Simulation summary

Crystal & Symmetry & Theory & Mean distance from the Sn site to its first shell of neighbours [Å] \\
\hline
monoclinic Sn6In6P2N & C2/m, no. 12 & r²SCAN & 2.459 \\